Calculated properties

formula; symmetry; functional; remark; result
FeBe4Al; F-43m; DFT (r2SCAN); -; magnetic moment per formula unit 0.00 μB
CuGeSiO₅; Pnma; r2SCAN+U+rVV10; -; magnetic moment per formula unit 0.00 μB
NbWCo₄; F4̄3m; AM05; -; net magnetic moment 0.48 μB/formula unit
Ba₂NiF₆; P3̄m1; SOGGA; other calculations of this phase find no net moment; magnetic moment per formula unit 2.00 μB
Sc₃VO₄Br₄; Fmm2; HSE06+D3(BJ); another spin order may be lower; total spin moment 2.00 μB/formula unit
Li3NpS4; Pmmm; DFT (r2SCAN); another spin order may be lower; total spin moment per formula unit 2.0 μB
TaVCo₂Sb₂; P4̄m2; hybrid DFT (HSE06); another spin order may be lower; net moment 2.00 μB/formula unit
Ni₂Pd; Immm; DFT (r2SCAN); -; total spin moment 1.94 μB per formula unit